BaPbTe2 [P4/mmm] by HSE => unit cell volume (Z = 1) 157.1 Å³
EuMg2Au2 [I4/mmm] by r²SCAN => unit cell volume 227.5 Å³, number of atoms in the cell 10
RaAcIn2 [P4/mmm] by r²SCAN => unit cell volume 153.9 Å³, number of atoms in the cell 4, volume per atom 38.47 Å³
Rb2BiInF6 [C2/m] by r²SCAN => unit cell volume 884.0 Å³, number of atoms in the cell 40